Computed values

DFT (r2SCAN) predicts that V15Mn (space group Cmmm) has a volume of the unit cell of 421.1 Å³, a number of atoms in the cell of 32 and a volume per atom of 13.16 Å³.

r²SCAN+rVV10 gives SrCaCe2As4 (space group P2/m) a volume of the conventional unit cell (8 atoms) of 218.7 Å³ and a volume per atom of 27.34 Å³.

DFT (PBE) gives BaSrZr2O6 (space group Fm-3m) a unit cell volume (40 atoms) of 595.2 Å³.

DFT (PBE) predicts that NaNiFeF6 (space group R3) has a unit-cell volume (hexagonal axes) of 352.6 Å³ and a number of formula units Z of 3.

r²SCAN+U gives YBi3O6 (space group P21/c) a volume of the unit cell (Z = 4) of 730.4 Å³.

SevenNet-0 (machine-learned potential) predicts that InGaAsP (space group Pmm2) has a unit cell volume (4 atoms) of 99.34 Å³ and a volume per atom of 24.84 Å³.

DFT (PBEsol) gives Mg2AgGaTe4 (space group I-42m) a unit-cell volume of 505.1 Å³, a number of formula units Z of 2 and a volume per atom of 31.57 Å³.

DFT (PBE) predicts that palladium diselenide (PdSe2) (space group Pa-3) has a unit cell volume (12 atoms) of 246.2 Å³.

DFT (r2SCAN) gives tin monoselenide (SnSe) (space group Pmn21) a cell volume (Z = 2) of 118.4 Å³.

PET-OMat-S (machine-learned potential) predicts that AlGa3N4 (space group P3m1) has a conventional cell volume (8 atoms) of 91.76 Å³.

PBE0 gives K2CuNbS4 (space group Fddd) a cell volume (64 atoms) of 1741 Å³.

PET-OMAD-S (machine-learned potential) gives SnC3Si6 (space group Cm) a unit cell volume (Z = 2) of 299.6 Å³ and a volume per atom of 14.98 Å³.

DFT (r2SCAN) gives TiNb4Mo3 (space group P4/mmm) a cell volume V of 134.2 Å³ and a number of atoms in the cell of 8.

MACE-MPA-0 (machine-learned potential) gives rhombohedral BTO (space group R3m) a cell volume (hexagonal axes, Z = 3) of 202.2 Å³ and a volume per atom of 13.48 Å³.

DFT (r2SCAN) predicts that Tl4CdO3 (space group P3m1) has a unit cell volume (8 atoms) of 181.0 Å³.

DFT (PBEsol) gives InGa5As6 (space group P3m1) a volume of the conventional unit cell (Z = 1) of 282.7 Å³.